Computed values

DFT-PBEsol predicts that AuAsTe$_{4}$ in No. 12 (+0.75% uniaxial strain parallel to [100]) has a lowest zone-center optical phonon frequency (negative if imaginary) of 46.55 cm-1.

DFT-PBEsol gives ZrRu$_{2}$Ge in No. 123 a lowest zone-center optical phonon frequency (negative if imaginary) of 114.7 cm-1, an α$_{V}$/3 (300 K) of 8.016 10⁻⁶/K and an average Grüneisen parameter at 300 K of 2.062.